First-principles data

Sr₂CuSn₃ [Fmmm]; DFT-r2SCAN; closest Cu–Sn contact distance 2.51 angstrom; closest Sr–Sn contact distance 3.55 angstrom